DFT-PBEsol run on YZrIn in P63/mmc, hexagonal (remark: without LO-TO splitting) finished: top optical phonon = 180 cm⁻¹